| crystal | symmetry | system | functional | result |
|---|---|---|---|---|
| HfNi4Zn | F-43m, no. 216 | - | DFT (r2SCAN) | Ni–Ni nearest-neighbor distance 2.35 Å; minimum hafnium–nickel bond distance d_min 2.77 Å; minimum nickel–zinc bond distance d_min 2.77 Å |
| Li4Sr3Si2N6 | C2/m | - | PBE0 | volume per atom 12.6 Å^3/atom |
| MgCdZn2Te4 | I-42m, no. 121 | - | r²SCAN+SOC | undoped electrical conductivity over relaxation time at 900 K 0.00021 ×10¹⁸ per Ω m s |
| CsCdCoH6 | P312, no. 149 | at a pressure of 6 GPa | AM05 | volume per atom 11.7 Å^3/atom |